Calculated properties

According to PBEsol+DMFT at 600 K, pyrite-type MnTe2 (Pa-3) (double counting: following, kelvin: 600) has a magnetic ions' share of the states at the poorer edge of the gap by DMFT, taken as 0 if there is no gap or a wide band sets it of 8 %.
According to r2SCAN+U, CoSr3O5 (I4/mcm) has a density of 5.06 g/cm³ and an energy above competing phases of 14 meV/atom.
At the PET-OMAD-S (machine-learned potential) level, Nb6InSn (Pm-3) shows a highest zone-centre vibration of the computed cell of 194.2 cm⁻¹.
At the derived from harmonic phonons (r2SCAN+U, with PBEsol+U's Born charges) level, gamma-FeLiO2 (I4_1/amd) shows a harmonic heat capacity per volume at 298 K by r2SCAN+U of 3.55 MJ/(m³·K).